compound; symmetry; case; functional; remark; result
Mn3Co5Ni2; P3m1; -; OFR2; doubtful; "N(E) within ~0.2 eV of E_F 1.219 states/eV per atom; spin polarization around the Fermi energy -10.39 %; largest local spin magnetic moment μ_spin 1.693 μ_B"
W2CoNi2Si4; P3m1; -; sX-LDA; -; N(E) within ~0.2 eV of E_F 0.284 states/eV per atom
CuYIn; P63/mmc; -; HSE06; -; "N(E) within ~0.2 eV of E_F 0.429 states/eV per atom; VRH shear modulus G 43.35 GPa; polycrystalline Young's modulus (Hill) 108.1 GPa; Poisson's ratio ν_H in the Hill approximation 0.247; v_L (polycrystal) 4.368 km s⁻¹; transverse acoustic velocity v_T in polycrystalline form 2.531 km s⁻¹"
hexagonal Pt2 Sn1 U1; P63/mmc; -; HSE06; -; "N(E) within ~0.2 eV of E_F 0.619 states/eV per atom; spin polarization around the Fermi energy 13.03 %; largest local spin magnetic moment μ_spin 1.971 μ_B"
Zr3N2; R-3c; -; HSE06; -; N(E) within ~0.2 eV of E_F 0.325 states/eV per atom
Rh3Ni; Pm-3m; (111) surface, 10.7 Å film; r2SCAN; -; "N(E) within ~0.2 eV of E_F 0.961 states/eV per atom; spin polarization around the Fermi energy -38.87 %; largest local spin magnetic moment μ_spin 1.024 μ_B"
tetragonal Ru8 W1; I4/mmm; -; vdW-DF-C09; -; N(E) within ~0.2 eV of E_F 1.066 states/eV per atom
tetragonal Cu1 Hf1 P1 Si1; P4/nmm; -; LDA; -; N(E) within ~0.2 eV of E_F 0.173 states/eV per atom
(110)-oriented tetragonal Ag2 Al1 Pd2 surface; I4/mmm; 6.1 Å thick; MS0; doubtful; N(E) within ~0.2 eV of E_F 0.280 states/eV per atom
Pd4Zn3Al; I4/mmm; -; r2SCAN+SOC; -; N(E) within ~0.2 eV of E_F 0.349 states/eV per atom
tetragonal Ir1 Nd1 P1; I41md; -; BLYP+U; -; "N(E) within ~0.2 eV of E_F 0.569 states/eV per atom; spin polarization around the Fermi energy 6.15 %; largest local spin magnetic moment μ_spin 2.869 μ_B"
ZrIr2In; I4/mmm; (100) surface, 6.4 Å film; v2-sregTM; -; N(E) within ~0.2 eV of E_F 0.836 states/eV per atom
cubic Al1 Rh2 Zn1; Fm-3m; uniaxial strain ∥ [001]: -1%; HISS; -; "N(E) within ~0.2 eV of E_F 0.198 states/eV per atom; avg. Fermi velocity v_F 10.98 10⁵ m/s; strain energy 1.043 meV atom⁻¹; σ (uniaxial, tension positive) -2.663 GPa"
(001)-oriented orthorhombic Al5 Mo1 Ru6 surface; Immm; 19.0 Å thick; r2SCAN+D3(BJ); -; N(E) within ~0.2 eV of E_F 0.506 states/eV per atom
tetragonal Bi1 In2 Te1; P4/mmm; in the unit cell of In2BiSe; GAM; -; "N(E) within ~0.2 eV of E_F 0.438 states/eV per atom; avg. Fermi velocity v_F 8.495 10⁵ m/s"
hexagonal close-packed Sn; -; -; WC; -; N(E) within ~0.2 eV of E_F 0.504 states/eV per atom